Q: What does r²SCAN give for CrThS3 (space group #62) (T/K = 300)?
A: The median heat-carrier MFP is 18 nm, the median speed of heat-carrying phonons is 2.1 km s⁻¹ and the median phonon lifetime (heat-carrying modes) is 9.4 ps.

Task: estimate the r²SCAN result for MgSiF6 (space group #148).
Answer: single-crystal elastic constant C11 79.8 GPa, single-crystal elastic constant C12 -25.3 GPa, single-crystal elastic constant C13 27.4 GPa, single-crystal elastic constant C33 121 GPa, single-crystal elastic constant C44 62.6 GPa and single-crystal elastic constant C14 -26.1 GPa